Calculated properties

At the HSE06 level, hexagonal GdHI2 (P6_3/mmc) (remark: without spin-orbit coupling) shows a HSE06 Fermi surface complexity factor for electrons of 7.2, a smallest principal electron effective mass (HSE06) of 0.50 m_0, a HSE06 conduction-band effective mass in the heavy-mass direction of 1.65 m_0, a minimum same-k energy spacing from the lowest conduction band to the next near the conduction band minimum in HSE06 of 0.00 eV, an assured electron complexity factor (HSE06) of 4.6 and an assured conduction-band density of states effective mass at the HSE06 level of 2.50 m_0.